| Formula | Space group | System | Method | Remark | Calculated energy band gap [eV] |
|---|---|---|---|---|---|
| KMo2O8Rb3 | P-3m1 | - | r2SCAN | - | 5.03 |
| Cl2GeO2Sn | P4mm | - | LDA | - | 0.00 |
| Fe0.75Zn0.25Ta2O6 | P4_2/mnm | statistically disordered mixed crystal | HSE06 | - | 2.59 |
| TiWSi4 | P4/nmm | - | HSE06 | - | 0.00 |
| C12H10Cl2N2O2 | P-1 | - | HSE06 | - | 4.38 |
| CeCuHf2N4 | Cmcm | +2.4% biaxial strain in the (001) plane, other dimensions held | r2SCAN | doubtful: the cell isn't fully relaxed | 0.00 |
| C14H18CuIN4S2 | C2/c | - | HSE06 | - | 3.31 |
| Cl2GeLa6S3 | C2/m | - | HSE06 | - | 0.00 |